Computed values

crystal & symmetry & method & formation energy per atom [eV/atom] \\
\hline
Cu3(BO3)2 & P21/c & r2SCAN+U & -1.59 \\